Calculated properties

- Ti3TaRu4 in No. 139: DFT-r2SCAN first-neighbor distance r(Ti–Ru) 2.66 angstrom, first-neighbor distance r(Ta–Ru) 2.68 angstrom
- LaAgGe2Al in No. 119: PET-OMat-S (machine-learned potential) atomic volume 21 Å^3/atom